Simulation summary

We ran r²SCAN+rVV10 on a random solid solution of Hg₀.₇₅Mn₀.₂₅Se in F4̄3m and found that its average volume per atom is 27.8 Å³ per atom.

When Hf₂MoAl₃ in R3̄m is calculated with Eliashberg theory (on r²SCAN's linear response, with PBEsol's spin-orbit correction), the electron–phonon coupling constant times mean square phonon energy (r2SCAN, including any spin–orbit correction) is 169 meV² and the Allen-Dynes logarithmic average frequency ω_ln (r2SCAN, any SOC correction included) is 16.3 meV.

We ran HSE06 on Cr3Ni in Cmmm and found that its theoretical bandgap is 0.00 eV.

We ran r²SCAN on Hg₂Zn₄Se₃Te₃ in P3m1 and found that its lowest optical-branch frequency at the BZ center (negative for an imaginary mode) is 17.87 cm^-1.

Experimentally, Sb2S3 (Pnma) has a cohesive energy of 3.12 eV per atom (heats of formation), a density of 4.64 g/cm³ (black, 298 K) and a formation enthalpy of -34.656 kcal/mol (antimonite, 298 K). When stibnite Sb₂S₃ is calculated with r²SCAN+rVV10, the energy above hull (E_hull) is 0.0 meV atom⁻¹, the cohesive energy of the solid is 3.28 eV atom⁻¹, the mass per unit volume is 4.57 g/cm³ and the ΔE_f with SOC is -0.309 eV atom⁻¹.

When Ta on Hf's site in HfZrO4 in Pc (an ordered alloy) is calculated with r²SCAN (remark: some electrons of Ta_Hf(-3) may be the host's own), the (-1/-3) charge transition level above the VBM is 4.35 eV.

When Pb₃TeO₄I₂ in Amm2 is calculated with r²SCAN, the ⟨V_Bader⟩(Pb) is 23.1 Å³, the ⟨V_Bader⟩(Te) is 18.8 Å³, the ⟨V_Bader⟩(I) is 41.8 Å³ and the ⟨V_Bader⟩(O) is 14.0 Å³.

We ran r²SCAN, against HSE06's band edges on As_Se in Zn₈Se₇S in F4̄3m and found that its acceptor level above the VBM is 0.76 eV and its ionization energy of the deepest defect level, measured from the nearer band edge is 0.76 eV.

We ran r²SCAN+U on rhombohedral Fe₂(SO₄)₃ and found that its one-dimensional rms displacement of Fe atoms at 0 K is 0.041 Å, its one-dimensional rms displacement of S atoms at 0 K is 0.041 Å and its one-dimensional rms displacement of O atoms at 0 K is 0.063 Å.

In experiments on TlS (α-NaFeO2 type, R-3m), the optical gap is 1.0 eV (normal conditions, approximate, optical absorption). When tetragonal TlS in I4/mcm (structure from r2SCAN with the rVV10 vdW correction) is calculated with DD-r²SCANH with spin-orbit coupling, the theoretical E_g^dir is 1.52 eV.

When Cd_Se in Cd₃BeSe₄ in P4̄3m (at the allowed chemical potentials that minimize its formation energy) is calculated with r²SCAN+rVV10 with HSE06 band edges, the defect formation energy E^f for a mid-gap Fermi level is 1.55 eV.

When Heusler MnCo₂Ti is calculated with PET-OMat-S (machine-learned potential), the lowest optical-branch frequency at the BZ center (negative for an imaginary mode) is 206.1 cm^-1.

We ran PBEsol+DMFT at 600 K with a fixed double counting, paramagnetic on MnCoCuGe2 in Pmma and found that its DMFT spectral gap in the paramagnetic state is 0.0 eV, its m*/m_DFT from DMFT is 3.26, its DMFT electronic specific heat coefficient per formula unit is 31.1 mJ/(mol K²), its instantaneous on-site magnetic moment m_inst (DMFT) is 2.638 μB and its DMFT local moment m_loc on long timescales is 1.94 μB.

When GaAlP2 in P3m1 (+2% biaxial strain in the (0001) plane, other dimensions held) is calculated with GLLB-SC, the hole eff. mass (directional harmonic avg.) is 0.328 m₀.

We ran HSE03 on Cd₅S₄Se in I4/m (-2% [001] uniaxial strain) and found that its theoretical minimum direct band gap is 1.203 eV and its median of the optical transition energies is 5.199 eV.

We ran HSE06 on La₄Ni₃PtO₁₀ in P1̄ (-3% equibiaxial strain in (001), other strain components zero) and found that its theoretical bandgap is 2.55 eV.

We ran r²SCAN+rVV10 with HSE06 band edges on F-43m BeS(110) on F-43m BAs(110) and found that its barrier height for holes going from the film to the substrate is -2.59 eV.

We ran rVV10 on Sn₂TiSe₄Te₂ in C2/m (at p = 4.5 GPa) and found that its lowest optical-branch frequency at the BZ center (negative for an imaginary mode) is 41.12 cm^-1.

We ran r²SCAN with hybrid band edges on a-La₀.₆Ta₀.₄O₁.₁₆N₀.₅ deposited on 4H-SiC (remark: a learned potential made the glass; this method failed a lab check: barrier for electrons) and found that its CBO (insulator relative to the semiconductor) is -0.074 eV.

When In₃As₂P in Cmc2₁ is calculated with PBEsol, the polycrystalline longitudinal elastic wave velocity v_l is 4.210 km/s, the transverse sound velocity v_t of the polycrystalline aggregate is 2.261 km/s and the Θ_D (elastic) is 249.8 K.

When the (C_Si–Mg_Si) defect complex in alpha-quartz SiO₂ in P3₂21 is calculated with HSE06 (remark: C_Si–Mg_Si can rearrange into a lower defect), the net spin magnetic moment m_s at defect charge 0 is 0 μB, the net spin magnetic moment m_s at defect charge -1 is 1 μB and the net spin magnetic moment m_s at defect charge -2 is 0 μB.

We ran r²SCAN+rVV10 on Rb₃KBr₄ in Pm3̄m and found that its average volume per atom is 39.0 Å³ per atom.

When Hf₂AuSb₃ in P4̄m2 is calculated with r²SCAN, the enthalpy of formation is -0.47 eV atom⁻¹.

When HgSbAs in R3m is calculated with r²SCAN+D3(BJ), the theoretical bandgap is 0.00 eV.